{"formula": "monoclinic Cs₂KRhC₆N₆", "sg": "P2₁/c", "xc": "r2SCAN", "electronic permittivity": 2.36, "ionic permittivity": 2.82, "refractive index": 1.54, "birefringence": 0.014, "reflectance below the gap": 0.045, "electronic polarisability [Å³ per formula unit]": 26.7}
{"formula": "orthorhombic bismuth trifluoride (BiF₃)", "sg": "Pnma", "xc": "HSE06", "electronic permittivity": 3.28, "refractive index": 1.81, "birefringence": 0.065, "reflectance below the gap": 0.083, "electronic polarisability [Å³ per formula unit]": 5.73, "measured": "BiF3 (cubic, Fm-3m): refractive index = 1.74 (at 589 nm)"}
{"formula": "MnTiSnO6", "sg": "P42nm", "xc": "HSE06", "electronic permittivity": 5.87, "refractive index": 2.42, "birefringence": 0.160, "reflectance below the gap": 0.173, "electronic polarisability [Å³ per formula unit]": 14.1}
{"formula": "YMgScS4", "sg": "Imma", "xc": "r2SCAN", "electronic permittivity": 5.33, "ionic permittivity": 7.77, "refractive index": 2.31, "birefringence": 0.053, "reflectance below the gap": 0.157, "electronic polarisability [Å³ per formula unit]": 22.9}